Formula  Symmetry  Method  Result
Pd6SeS  Amm2  HSE06  volume of the unit cell 257.8 Å³; number of formula units Z 2
Y6In2N  Fm-3m  r2SCAN  volume of the unit cell (36 atoms) 916.5 Å³
LiCoMnO4  Imma  r2SCAN+U  volume of the unit cell (Z = 4) 259.6 Å³
Cu₂Mg₂Sr₃As₄  #164  PET-OMat-S (machine-learned potential)  volume of the unit cell 263.1 Å³; number of atoms in the cell 11